InCu2IrSc4 in R-3m, No. 166 | r2SCAN meta-GGA | formation energy: -0.6 eV atom⁻¹
monoclinic La2Si2O7 (001) grown on hexagonal Ru (10-10) | r2SCAN+rVV10 (remark: this method missed its lab check) | bulk static dielectric constant of the film material along the film normal: 10.7 | optical permittivity ε_opt of the film material (bulk crystal, along the film normal): 3.27